Computed values

Q: What does DFT (r2SCAN) give for monoclinic MnAg₂SiSe₄ [Pc]?
A: The total moment μ_tot is 0.00 μB per formula unit.

Q: What does DFT (r2SCAN) give for rhombohedral Os₂W₁₀C₇ [R3̄m]?
A: The total moment μ_tot is 0.00 μB per formula unit.